DFT results

We ran DFT-PBE on rock-salt HgTe (Fm-3m) and found that its unit-cell volume is 231.7 Å³ and its number of atoms in the cell is 8.